DFT results

Formula & Space group & Method & Remark & Result \\
\hline
AlIn2LiSb2Te2 & P-4m2 & r2SCAN+rVV10 & - & volumetric mass density 4.92 g/cm3; cohesive energy 3.13 eV/atom \\
Al2AgLa5 & I4/mcm & r2SCAN meta-GGA & - & volumetric mass density 5.68 g/cm3 \\
Sn2Ni2Ca & P4/nmm & r2SCAN meta-GGA & - & volumetric mass density 6.66 g/cm3 \\
non-crystalline Fe71B23C6 & - & r2SCAN meta-GGA & a learned potential made the glass & specific mass 7.17 g/cm3 \\
AgPt2 & P-3m1 & r2SCAN meta-GGA & - & volumetric mass density 17.49 g/cm3; E_hull (compound itself excluded from the hull) 33 meV atom⁻¹; cohesive energy 4.76 eV/atom; DOS at the Fermi level 0.94 per eV per atom \\
GaLiCs2F6 & P-3m1 & r2SCAN meta-GGA & - & volumetric mass density 4.47 g/cm3; E_hull (compound itself excluded from the hull) -5 meV atom⁻¹; cohesive energy 4.19 eV/atom \\
Al3GaN4 & Pmn2_1 & r2SCAN meta-GGA & - & volumetric mass density 4.03 g/cm3; E_hull (compound itself excluded from the hull) 2 meV atom⁻¹; cohesive energy 5.48 eV/atom \\
CuKCl4 & I4/mcm & r2SCAN+U+rVV10 & - & volumetric mass density 2.58 g/cm3; E_hull (compound itself excluded from the hull) 112 meV atom⁻¹ \\
V6NiTe6 & P-62m & r2SCAN+rVV10 & - & volumetric mass density 6.93 g/cm3; E_hull (compound itself excluded from the hull) 112 meV atom⁻¹; cohesive energy 4.28 eV/atom \\
Ca3Pd4As4 & Pmmm & r2SCAN meta-GGA & - & volumetric mass density 6.37 g/cm3; E_hull (compound itself excluded from the hull) -6 meV atom⁻¹; cohesive energy 4.07 eV/atom; DOS at the Fermi level 0.34 per eV per atom \\
AlMn2C & P6_3/mmc & r2SCAN meta-GGA & - & volumetric mass density 5.47 g/cm3; E_hull (compound itself excluded from the hull) -12 meV atom⁻¹; cohesive energy 4.62 eV/atom; DOS at the Fermi level 0.33 per eV per atom \\
IrLaB & Cmce & r2SCAN meta-GGA & - & volumetric mass density 9.92 g/cm3 \\
HfNiYN3 & R3m & r2SCAN meta-GGA & - & volumetric mass density 7.31 g/cm3; E_hull (compound itself excluded from the hull) 226 meV atom⁻¹; cohesive energy 6.09 eV/atom \\
Sn6Ca & R-3m & r2SCAN meta-GGA & - & volumetric mass density 5.27 g/cm3; E_hull (compound itself excluded from the hull) 48 meV atom⁻¹; cohesive energy 3.28 eV/atom; DOS at the Fermi level 0.05 per eV per atom \\
amorphous Zr57Ti22Y21 oxide & - & r2SCAN+rVV10 & a learned potential made the glass & specific mass 5.12 g/cm3 \\
Sc2MgHf & Pmmn & r2SCAN meta-GGA & - & volumetric mass density 5.25 g/cm3; E_hull (compound itself excluded from the hull) 119 meV atom⁻¹; cohesive energy 3.95 eV/atom; DOS at the Fermi level 0.82 per eV per atom \\